DFT results

| formula | space group | method | polycrystalline P-wave velocity V$_{P}$ [km s⁻¹] | S-wave velocity V$_{S}$ of the polycrystalline aggregate [km s⁻¹] | θ$_{D}$ from the elastic constants C$_{ij}$ [K] |
|---|---|---|---|---|---|
| tetragonal BaTe$_{3}$ | No. 113 | r²SCAN+rVV10, from the elastic constants | 3.01 | 1.79 | 179 |